Computed values

Formula	Space group	Method	Result
ordered Mg₀.₅Zn₀.₅S₀.₅Se₀.₅	No. 156	MACE-MPA-0+D3(BJ) (machine-learned potential)	volume of the conventional unit cell 90.56 Å³; number of atoms in the cell 4; volume per atom 22.64 Å³
CdZn4S3Se2	I-4m2	Stillinger-Weber (force field)	volume of the conventional unit cell 437.4 Å³; number of atoms in the cell 20
Ca₃VRhO₆	No. 167	PBE+U	volume of the conventional unit cell (hexagonal axes) 805.2 Å³; number of formula units Z 6; volume per atom 12.20 Å³
CdZnO2	R3m	CHGNet 0.3.0 (machine-learned potential)	volume of the conventional unit cell (hexagonal axes, 12 atoms) 175.9 Å³
Zr₃Ni₂Ge₄	No. 12	r²SCAN	volume of the conventional unit cell (18 atoms) 295.9 Å³
NiPt	R-3m	GGA-PBEsol	volume of the conventional unit cell (hexagonal axes, Z = 3) 78.21 Å³
LiSr3IrO6	R-3c	MACE-MPA-0 (machine-learned potential)	volume of the conventional unit cell (hexagonal axes) 929.6 Å³; number of atoms in the cell 66; volume per atom 14.08 Å³
C₆H₁₁N₂O₄P	No. 2	r2SCAN+rVV10	volume of the conventional unit cell 427.2 Å³; number of formula units Z 2
CuAu₅	No. 189	r²SCAN	volume of the conventional unit cell 100.7 Å³; number of formula units Z 1; volume per atom 16.78 Å³
MgCu₂Se₂	No. 166	HSE	volume of the conventional unit cell (hexagonal axes, 15 atoms) 273.8 Å³
AlB5N6	P3m1	GFN1-xTB (tight binding)	volume of the conventional unit cell 81.15 Å³; number of formula units Z 1
PdSe₄S₂Br₂	No. 2	r2SCAN+rVV10	volume of the conventional unit cell (9 atoms) 236.7 Å³; volume per atom 26.30 Å³
ScB2YN4	Pmm2	GGA-PBEsol	volume of the conventional unit cell 81.54 Å³; number of formula units Z 1
BiTa₃S₆	No. 189	r²SCAN	volume of the conventional unit cell (Z = 1) 209.2 Å³; volume per atom 20.92 Å³
double perovskite Ba₂FeMoO₆	-	GGA-PBEsol	volume of the conventional unit cell 515.0 Å³; number of formula units Z 4
Y6Al3O2	I4/mmm	GGA-PBEsol	volume of the conventional unit cell (Z = 2) 500.2 Å³; volume per atom 22.73 Å³